First-principles data

Compound  Space group  Theory  Vibrational contribution to the free energy at 50 K [meV per atom]  Vibrational contribution to the free energy at 100 K [meV per atom]  Vibrational contribution to the free energy at 200 K [meV per atom]  Vibrational contribution to the free energy at 298 K [meV per atom]  Vibrational contribution to the free energy at 600 K [meV per atom]  Vibrational contribution to the free energy at 1000 K [meV per atom]
MgMn₅Se₆  No. 12  r2SCAN meta-GGA  24  19  -3  -38  -187  -444
KNa₂Sb  No. 225  r2SCAN+rVV10  20  14  -12  -51  -212  -486
NbS₂Br₂  No. 12  r2SCAN+rVV10  39  35  17  -10  -136  -361
Ag₂Ru₂O₇  No. 12  r2SCAN meta-GGA  59  56  41  18  -90  -288